DFT (PBE) gives LaNbO₄ in Cmmm a volume of the conventional unit cell (Z = 2) of 179.6 Å³.

PET-OMat-S (machine-learned potential) predicts that In₄Ga₄P₅As₃ in Cm has a volume of the conventional unit cell of 789.7 Å³, a number of formula units Z of 2 and a volume per atom of 24.68 Å³.

r2SCAN meta-GGA gives TiRuRhIn in F4̄3m a volume of the conventional unit cell (16 atoms) of 245.8 Å³.

DFT (PBEsol) gives NbTi₄N₅ in I4/mmm a volume of the conventional unit cell (Z = 2) of 191.4 Å³ and a volume per atom of 9.568 Å³.

SG4 predicts that Sr2Rh3Zn in R-3m has a volume of the conventional unit cell (hexagonal axes) of 336.1 Å³ and a number of formula units Z of 3.

rigid-ion Morse (force field) predicts that ZnSiO₃ in R32 has a volume of the conventional unit cell (hexagonal axes) of 268.6 Å³, a number of formula units Z of 6 and a volume per atom of 8.955 Å³.

BLYP predicts that RbKNaRhH₆ in P3m1 has a volume of the conventional unit cell (Z = 1) of 186.3 Å³.

SevenNet-l3i5 (machine-learned potential) gives MoNi₃ in P6₃/mmc a volume of the conventional unit cell of 95.06 Å³ and a number of atoms in the cell of 8.